## Al2 Cl2 S1 Se1 (Pm, #6), ε_[010] = -1.2%, uniaxial
GW (G₀W₀@HSE06) results
calculated electronic band gap: 5.98 eV

## F6 Fe1 In2 Na1 (Fm-3m, #225)
r2SCAN+U results
nearest-neighbour bond length d(Fe–F): 1.95 Å
nearest-neighbour bond length d(Na–F): 2.28 Å
nearest-neighbour bond length d(In–F): 2.99 Å

## P4/mmm MnAl(201) on P63/mmc MgMoN2(0001), fit 3
r2SCAN+rVV10 results
shortest interatomic distance across the interface: 2.11 Å
interfacial dipole: 1.06 eV

## B6 Cu1 Mo1 Nb5 Ni1 (Cm, #8)
DFT (r2SCAN) results
volume: 11.1 Å³ per atom